DFT results

| crystal | symmetry | functional | remark | net magnetic moment per f.u. [μB] |
|---|---|---|---|---|
| Sc2RuCo3 | R-3m | PBEsol+SOC | - | 2.21 |
| BaThInP3 | Cmcm | r2SCAN meta-GGA | - | 0.00 |
| Yb4Mn2Sn5 | C2/m | r2SCAN meta-GGA | - | 0.00 |
| NaLi2Sb | R3m | r2SCAN meta-GGA | - | 0.00 |
| MoFe3B4 | Cm | r2SCAN meta-GGA | another spin order may be lower | 6.97 |
| Ba3Mn2O5 | Immm | r2SCAN meta-GGA | another spin order may be lower | 7.03 |
| Sc5As2 | C2/c | r2SCAN meta-GGA | the magnetic order is undecided | 1.46 |
| NbFeSe2 | P2_1/c | DFT-LDA | other calculations of this phase find no net moment | 1.85 |